Simulation summary

| compound | space group | case | functional | lattice thermal conductivity along the a axis within a single 100 nm grain [W/m·K] | κ_L ∥ b (within one 100 nm grain) [W/m·K] | κ_L along c in a single 100 nm grain [W/m·K] |
|---|---|---|---|---|---|---|
| BiFe2InO6 | R3 | at 300 K | r2SCAN+U | 2.9 | 2.9 | 2.4 |
| hexagonal CuSrSb | P6₃/mmc | at 300 kelvin | r2SCAN+rVV10 | 4.2 | 4.2 | 2.3 |